Simulation summary

amorphous Si31As24Se45 was studied in r2SCAN+rVV10 (remark: a learned potential made the glass), where its vibrational contribution to the entropy at 300 K equals 4.05 k_B per atom and its zero-point energy (ZPE) equals 38.8 meV/atom.
Within DFT (r2SCAN), amorphous Fe67Nb20B13 (remark: a learned potential made the glass) is found to have a vibrational contribution to the entropy at 300 K of 3.37 k_B per atom and a zero-point energy (ZPE) of 42.5 meV/atom.
amorphous Ge5As11Se84 was studied in r2SCAN+rVV10 (remark: a learned potential made the glass), where its vibrational contribution to the entropy at 300 K equals 5.22 k_B per atom and its zero-point energy (ZPE) equals 25.3 meV/atom.
Within DFT (r2SCAN), Fe67B25P8 glass (remark: a learned potential made the glass) is found to have a vibrational contribution to the entropy at 300 K of 2.80 k_B per atom and a zero-point energy (ZPE) of 53.5 meV/atom.
Within r2SCAN+rVV10, amorphous 80HfO2·20BaO (remark: a learned potential made the glass) is found to have a vibrational contribution to the entropy at 300 K of 2.68 k_B per atom and a zero-point energy (ZPE) of 63.1 meV/atom.
amorphous 67.5HfO2·22.5Al2O3·9.9La2O3 was studied in r2SCAN+rVV10 (remark: a learned potential made the glass), where its vibrational contribution to the entropy at 300 K equals 2.27 k_B per atom and its zero-point energy (ZPE) equals 72.2 meV/atom.
Within r2SCAN+rVV10, amorphous 67Al2O3·33Sc2O3 (remark: a learned potential made the glass) is found to have a vibrational contribution to the entropy at 300 K of 1.73 k_B per atom and a zero-point energy (ZPE) of 84.2 meV/atom.
amorphous Ge20As26Se54 was studied in r2SCAN+rVV10 (remark: a learned potential made the glass), where its vibrational contribution to the entropy at 300 K equals 4.80 k_B per atom and its zero-point energy (ZPE) equals 28.0 meV/atom.